Computed values

crystal, space group, functional, net moment per formula unit [μB]
Li2GeBr4, Pnma, r2SCAN+rVV10, 0.00